| formula | space group | method | paramagnetic Curie–Weiss temperature [K] |
|---|---|---|---|
| SrPdCr2O8 | P-3 | DFT (r2SCAN) | 106 |
| Tl4CrBr6 | P4/mnc | r2SCAN+U+rVV10 | -4.4 |
| RbCrVS3 | P21/m | DFT (r2SCAN) | -805 |
| RaFeIO6 | P312 | DFT (r2SCAN) | -59 |
| FeTeCl7 | P1 | r2SCAN+U+rVV10 | -12 |
| Ba2CoF6 | C2/m | r2SCAN+U | -1.7 |
| CaIrSiO6 | P-31c | DFT (r2SCAN) | -431 |
| Li3Ni3IO8 | R-3m | r2SCAN+U | 27 |
| Rb3RuO3 | Cmcm | DFT (r2SCAN) | -5.4 |
| hureaulite (Mn5(HPO4)2(PO4)2·4H2O) | - | r2SCAN+U | -20 |